C$_{6}$H$_{8}$N$_{2}$O$_{2}$ in P2$_{1}$/c by HSE06+D3(BJ) (remark: without LO-TO splitting) → top zone-centre optical mode 3219 cm^-1
Tl$_{6}$Br$_{5}$F in C2/m by r²SCAN+rVV10 → m*$_{DOS}$ (electrons) 0.31 m₀, CB effective density of states at 300 K 4.3e+18 cm⁻³, energy distance from the lowest conduction band to the next 0.76 eV, effective mass (holes) 0.47 m₀, hole DOS mass m$_{dh}$ 0.66 m₀, effective density of states in the valence band at 300 K 1.4e+19 cm⁻³
AgPtMg$_{2}$ in P4/mmm by LDA → Fermi velocity averaged over the Fermi surface 8.862 10⁵ m/s
Fe(TeO3)F in P21/c, (001) surface, ending in O over Te, from the bulk band edges by r²SCAN+U → surface electron affinity (EA) 3.20 eV